{"formula": "Cu3In2GaSe6", "sg": "C2", "case": "Mg on In's site, site 2a at 0 0.5 0", "xc": "HSE06", "(0/-1) thermodynamic transition level above the valence band edge [eV]": 0.04, "(0/-1) thermodynamic transition level below the conduction band edge [eV]": 0.91}
{"formula": "Sr₂ZnSbP", "sg": "Cmc2₁", "xc": "r2SCAN+rVV10", "principal component of the electric field gradient at the zinc site [×10²¹ V/m²]": 12.2, "η_Q(Zn)": 0.29, "modulus of the zinc nuclear quadrupole coupling e²Qq/h [MHz]": 36.1, "highest nuclear quadrupole resonance frequency of zinc [MHz]": 10.7, "principal component of the electric field gradient at the antimony site [×10²¹ V/m²]": -8.85, "η_Q(Sb)": 0.68}
{"formula": "Ag2POF5", "sg": "Imm2", "xc": "r2SCAN", "lowest optical-branch frequency at the BZ center (negative for an imaginary mode) [cm⁻¹]": -53.19}
{"formula": "Y₃InN₂", "sg": "P6₃/mmc", "xc": "r2SCAN", "rigidity modulus [GPa]": 70.1, "Young modulus [GPa]": 173, "Poisson's coefficient ν": 0.23, "density [g/cm3]": 5.98, "modulus of hydrostatic compression [GPa]": 107, "universal anisotropy index A^U": 0.03}
{"formula": "TiTaW₂Si₂", "sg": "Fmm2", "xc": "PBEsol", "bulk resistivity at room temperature [uOhm cm]": 45.0}
{"formula": "MnCoSn", "sg": "Pmmn", "xc": "r2SCAN", "cell volume per atom [Å^3/atom]": 15.5}
{"formula": "MgZrN₂", "sg": "Pnma", "xc": "r2SCAN", "conduction-band effective mass [m_0]": 0.62}
{"formula": "BaPm₂PdO₅", "sg": "P4/mbm", "xc": "r2SCAN", "remark": "4f levels left out", "energy above the convex hull [meV atom⁻¹]": 0.0, "density [g/cm3]": 7.66}
{"formula": "Sc2Mg2Pd", "sg": "I4/mmm", "xc": "r2SCAN", "unscreened plasma frequency [eV]": 4.30, "Fermi-surface rms average of v_F [×10⁵ m/s]": 5.70, "product of electrical resistivity ρ and carrier mean free path λ [×10⁻¹⁶ Ω m²]": 15.9, "min. plasma freq. [eV]": 3.01, "maximum plasma energy ħω_p [eV]": 4.81, "ρλ product along the best axis [×10⁻¹⁶ Ω m²]": 13.3}
{"formula": "Sr₄ZnCdPb₄O₂S₁₂", "sg": "P-4", "xc": "r2SCAN+rVV10", "cell volume per atom [Å^3/atom]": 25.9}
{"formula": "MgPt₂In₂", "sg": "Pmmn", "xc": "r2SCAN", "nearest-neighbour Pt–In distance [Å]": 2.74, "nearest-neighbour Mg–Pt distance [Å]": 2.75}
{"formula": "Sr₂GaNbO₆", "sg": "I4/m", "case": "Ga-on-Nb antisite", "xc": "r2SCAN with HSE06 band edges", "ZPL of the conduction-band-to-defect transition (initial charge state -1) [eV]": 3.78, "Franck-Condon shift d_FC for capture of an electron by a center of charge -1 [eV]": 0.97, "average phonon energy ⟨ħω⟩ for electron trapping at a defect of charge -1 [meV]": 52, "lower bound on the Huang–Rhys factor S for electron capture in charge state -1": 18.6, "classical ΔE_b for nonradiative electron capture at charge -1 [eV]": 2.02, "peak emission energy E_em for electron capture at charge -1 (if radiative) [eV]": 2.80}
{"formula": "In₄Al₂As₃Sb₃", "sg": "P3m1", "xc": "r2SCAN", "density [g/cm3]": 5.124, "nearest-neighbor distance averaged over all atoms [Å]": 2.641, "a-axis lattice constant [Å]": 4.374, "lattice parameter c [Å]": 21.58, "average distance from the Al site to its 4 nearest neighbors [Å]": 2.602}
{"formula": "FeGeOS", "sg": "Pca21", "xc": "r2SCAN shifted to the HSE06 gap", "refractive index for 589 nm light polarised parallel to the a-axis": 2.84, "RI at 589 nm (along b)": 2.68, "refractive index at 589 nm for light polarized along c": 3.04}
{"formula": "Ba₃Rh₂Sn₃", "sg": "Cmcm", "xc": "r2SCAN", "unscreened free-carrier plasma energy ħω_p [eV]": 2.75, "minimum principal-axis bare plasma energy ħω_p,min [eV]": 1.73, "lowest plasmon frequency [eV]": 10.73, "localised surface plasmon Q factor (−ε_1/ε_2) for 633 nm light": 0.10, "solar absorptance at zero transmittance [%]": 48, "VLT (10 nm film) [%]": 41}
{"formula": "Sr₃Mg₂As₂Te₂", "sg": "R-3m", "xc": "r2SCAN+rVV10", "magnetic moment per atom [μ_B/atom]": 0.00}